formula  symmetry  functional  remark  net magnetic moment [μB per formula unit]
intermetallic Zr₂Cu₃Ga  R3̄m  r²SCAN  another spin order may be lower  2.50
intermetallic ZrIr₂Zn  P4/mmm  HSEsol  -  0.00